First-principles data

| Formula | Space group | Functional | Result |
|---|---|---|---|
| LaInZnTeSe$_{2}$ | No. 6 | MACE-MPA-0 (machine-learned potential) | conventional cell volume (Z = 2) 395.9 Å³ |
| WOF$_{4}$ | No. 79 | vdW-DF-cx | conventional cell volume 158.2 Å³; number of atoms in the cell 12 |